Simulation summary

With AFQMC on cohesion (with the RPA's size correction), we obtain for NaCaAsO₄ [Cmcm, orthorhombic] an AFQMC atomization energy per atom of 4.754 eV per atom and a correlation share of E_coh of 40 %.